Simulation summary

monoclinic CrTa₁₇N₉ in No. 8 / PBEsol+DMFT at 600 K, paramagnetic / m*/m_DFT from DMFT: 1.54 / electronic specific heat coefficient γ per formula unit from dynamical mean-field theory: 45.0 mJ/(mol K²) / instantaneous local moment (DFT+DMFT): 2.68 μ_B / DMFT persistent local moment: 1.82 μ_B
monoclinic HfTi₅N₄ in No. 12 / PBEsol+DMFT at 600 K, paramagnetic / m*/m_DFT from DMFT: 1.20 / electronic specific heat coefficient γ per formula unit from dynamical mean-field theory: 15.5 mJ/(mol K²) / instantaneous local moment (DFT+DMFT): 1.56 μ_B / DMFT persistent local moment: 0.15 μ_B / DMFT gap in the paramagnetic phase: 0.0 eV
tetragonal Sr₂NbO₄ in No. 139 / r2SCAN+DMFT at 600 K, paramagnetic / m*/m_DFT from DMFT: 1.43 / instantaneous local moment (DFT+DMFT): 1.479 μ_B / DMFT persistent local moment: 0.36 μ_B / DMFT gap in the paramagnetic phase: 0.0 eV